First-principles data

DFT-r2SCAN gives orthorhombic Ni₅Mn₂Si (space group Pbam, #55) a net moment per formula unit of 10.01 μB. DFT-r2SCAN gives monoclinic TiCr₄RbSe₈ (space group C2/m, #12) a net moment per formula unit of 13.00 μB. DFT-HSE06 predicts that orthorhombic Ni₃O₄ (space group Cmmm, #65) has a net moment per formula unit of 0.00 μB. DFT-r2SCAN gives monoclinic BeHf₂Si (space group P2₁/m, #11) a net moment per formula unit of 0.00 μB. DFT-r2SCAN gives monoclinic Al₈CoFe₂ (space group C2/m, #12) a net moment per formula unit of 0.00 μB. HISS predicts that rhombohedral Al₂Co₅Zr (space group R3̄m, #166) (remark: doubtful: the run may have ended in a false, metastable or unconverged electronic or spin state; another spin order may be lower) has a net moment per formula unit of 4.70 μB. DFT-r2SCAN gives monoclinic Au₃Mn₂Si (space group P2₁/m, #11) (remark: the magnetic order is undecided) a net moment per formula unit of 1.34 μB. vdW-DF predicts that trigonal ReSnS₃Se (space group P3m1, #156) (remark: another spin order may be lower) has a net moment per formula unit of 0.90 μB. RPBE gives B2 FeCo a net moment per formula unit of 4.62 μB. DFT-r2SCAN predicts that orthorhombic TaHfGe (space group Pnma, #62) has a net moment per formula unit of 0.00 μB. WC gives FeCoPtNi (space group Pmmm) a net moment per formula unit of 5.53 μB. DFT (LDA) gives CuPbF6 (space group P-3) a net moment per formula unit of 0.42 μB. r2SCAN+SOC gives V2MnFe (space group Fm-3m) (remark: doubtful) a net moment per formula unit of 1.00 μB. DFT-r2SCAN predicts that rhombohedral CrVO₂ (space group R3̄m, #166) (remark: not the ground state; doubtful: it relaxed to a cell whose proportions differ from the given one's by over 8%) has a net moment per formula unit of 5.99 μB. DFT-PBEsol gives orthorhombic Ga₂Ni₃Fe₃ (space group Fmmm, #69) (remark: doubtful: it relaxed to a cell whose proportions differ from the given one's by over 8%; another spin order may be lower) a net moment per formula unit of 8.06 μB. DFT-r2SCAN gives tetragonal ThMgAc₂O₆ (space group P4/mmm, #123) a net moment per formula unit of 0.00 μB. DFT-r2SCAN gives orthorhombic MgLuCsTe₃ (space group Cmcm, #63) a net moment per formula unit of 0.00 μB. r2SCAN+U predicts that CeNi(PO4)2 (space group P-3m1) has a net moment per formula unit of 0.00 μB. B3LYP predicts that SiSe (space group Cmcm) has a net moment per formula unit of 0.00 μB. r2SCAN+U predicts that trigonal MnSrTeO₆ (space group P312, #149) has a net moment per formula unit of 0.00 μB. DFT (LDA) predicts that monoclinic Co₂Fe₅ (space group C2/m, #12) has a net moment per formula unit of 15.69 μB. DFT-PBEsol gives rhombohedral Lu₂Ba₃O₆ (space group R3̄c, #167) a net moment per formula unit of 0.00 μB. r2SCAN+rVV10 gives orthorhombic BeNiTi₄ (space group Cmmm, #65) a net moment per formula unit of 0.00 μB. DFT-r2SCAN gives monoclinic BiSr₂SbO₆ (space group P2₁/c, #14) a net moment per formula unit of 0.00 μB. DFT-PBE predicts that rhombohedral FeTi₂ScO₆ (space group R3, #146) (remark: another spin order may be lower) has a net moment per formula unit of 3.02 μB. TM predicts that rhombohedral CoGaF₆ (space group R3̄, #148) (remark: another spin order may be lower) has a net moment per formula unit of 4.0 μB. r2SCAN+U+rVV10 gives RbMnInCl4 (space group P21/m) a net moment per formula unit of 0.00 μB. r2SCAN+rVV10 gives monoclinic Ta₃K₂Br₉ (space group C2/m, #12) a net moment per formula unit of 0.00 μB. DFT-r2SCAN predicts that Ti2AlGe3 (space group Amm2) has a net moment per formula unit of 0.00 μB. DFT-r2SCAN gives LaP2 (space group Cc) a net moment per formula unit of 0.00 μB. r2SCAN+rVV10 gives monoclinic Ac₃SbSe₃ (space group Cc, #9) a net moment per formula unit of 0.00 μB. DFT-r2SCAN predicts that monoclinic Ga₄Co₂Ti₃ (space group C2/m, #12) has a net moment per formula unit of 0.00 μB.